Simulation summary

2H-CuAlO2 in P63/mmc, C on O's site
functional: r²SCAN with HSE06 band edges
unpaired-spin count for q = 0: 2
unpaired-spin count for q = -1: 1
unpaired-spin count for q = -2: 0.00

inverse spinel magnesium gallate in Imma, no. 74, missing Ga atom, crystallographic site 4a located at 0, 0, 0
functional: r²SCAN with HSE06 band edges
unpaired-spin count for q = -2: 1
unpaired-spin count for q = -3: 0.00

MgBeSe₂ in I4̄2d, no. 122, missing Se atom
functional: r²SCAN with HSE06 band edges
remark: further charges may be stable
unpaired-spin count for q = +2: 0.00
unpaired-spin count for q = +1: 1
unpaired-spin count for q = 0: 0.00
unpaired-spin count for q = -2: 0.00

AgZn₂AlSe₄ in I4̄2m, no. 121, Yb dopant on an Ag site
functional: r²SCAN with HSE06 band edges
unpaired-spin count for q = +2: 1
unpaired-spin count for q = +1: 0.00

Ca₄GeN₄ in P2₁/c, no. 14, Al dopant on a Ge site
functional: r²SCAN with HSE06 band edges
unpaired-spin count for q = +2: 1
unpaired-spin count for q = +1: 0.00
unpaired-spin count for q = 0: 1
unpaired-spin count for q = -1: 0.00

LiCl·H₂O in Cmcm, no. 63, missing H atom
functional: r²SCAN with HSE06 band edges
unpaired-spin count for q = +1: 0.00
unpaired-spin count for q = 0: 1
unpaired-spin count for q = -1: 0.00

SrY₂Si₃O₁₀ in P1̄, no. 2, La dopant on a Sr site
functional: r²SCAN with HSE06 band edges
remark: further charges may be stable
unpaired-spin count for q = +1: 0.00
unpaired-spin count for q = 0: 1

SrVO₂(SeO₃)F in Pbca, no. 61, N dopant on an O site, Wyck. 8c, x/a = 0.23, y/b = 0.04, z/c = 0.06
functional: r²SCAN with HSE06 band edges
remark: further charges may be stable
unpaired-spin count for q = +3: 0.00
unpaired-spin count for q = +1: 0.00
unpaired-spin count for q = 0: 1
unpaired-spin count for q = -1: 0.00

zinc selenite (ZnSeO₃) in Pnma, no. 62, Cu dopant on a Zn site
functional: r²SCAN with HSE06 band edges
unpaired-spin count for q = +1: 2
unpaired-spin count for q = 0: 1
unpaired-spin count for q = -1: 0.00

γ-indium monoselenide, Sb dopant on a Se site, crystallographic site 3a located at 0, 0, 0.28
functional: r²SCAN+rVV10 with HSE06 band edges
unpaired-spin count for q = 0: 1
unpaired-spin count for q = -1: 0.00

quartz-type gallium arsenate, native Ga interstitial
functional: r²SCAN with HSE06 band edges
remark: further charges may be stable
unpaired-spin count for q = +3: 0.00
unpaired-spin count for q = +2: 1
unpaired-spin count for q = +1: 0.00

Li₅ReO₆ in C2/m, no. 12, vanadium dopant on a Li site, at (x, y, z) = (0, 0.32, 0), Wyckoff 4g
functional: r²SCAN with HSE06 band edges
remark: further charges may be stable
unpaired-spin count for q = +4: 0.00
unpaired-spin count for q = +3: 1
unpaired-spin count for q = +2: 2
unpaired-spin count for q = +1: 3

ordered Hf₀.₅Zr₀.₅O₂ in P1̄, no. 2, missing O atom, 2i position, fractional coordinates 0.43, 0.17, 0.34
functional: r²SCAN with HSE06 band edges
remark: further charges may be stable
unpaired-spin count for q = +2: 0.00
unpaired-spin count for q = +1: 1
unpaired-spin count for q = 0: 0.00

Ga₂SiS in I4̄2d, no. 122, Si antisite on the S site
functional: r²SCAN with HSE06 band edges
unpaired-spin count for q = 0: 0.00
unpaired-spin count for q = -1: 1
unpaired-spin count for q = -2: 0.00

Ca5Si2O8(CO3) in P21/c, O vacancy, site 4e at 0.03 0.15 0.62
functional: r²SCAN with HSE06 band edges
remark: further charges may be stable
unpaired-spin count for q = +2: 0.00
unpaired-spin count for q = +1: 1
unpaired-spin count for q = 0: 0.00

BaP₈ in P1̄, no. 2, missing P atom, 2i position, fractional coordinates 0.1, 0.38, 0.67
functional: r²SCAN with HSE06 band edges
remark: further charges may be stable
unpaired-spin count for q = +1: 0.00
unpaired-spin count for q = 0: 1
unpaired-spin count for q = -1: 0.00